Calculated properties

1. V2OF5 (space group P1, no. 1): r²SCAN percentage of the positive CTE contribution offset by negative-Grüneisen modes at 300 K (r2SCAN) 7 %, thermoelastic relaxation strength at 300 K (r2SCAN) 6.23 parts per thousand
2. Fe5Co2 (space group R-3m, no. 166): r²SCAN percentage of the positive CTE contribution offset by negative-Grüneisen modes at 300 K (r2SCAN) 0.00 %, orientationally averaged coefficient of linear thermal expansion αL at 300 K from fully quasiharmonic r²SCAN calculations 9.5 10⁻⁶/K, absolute deviation of the average CLTE at 300 K from 21 × 10⁻⁶/K, calculated with r²SCAN 11.8 10⁻⁶/K
3. CaRu2O6 (space group P-31m, no. 162): r²SCAN percentage of the positive CTE contribution offset by negative-Grüneisen modes at 300 K (r2SCAN) 6 %, orientationally averaged coefficient of linear thermal expansion αL at 300 K from fully quasiharmonic r²SCAN calculations 6.7 10⁻⁶/K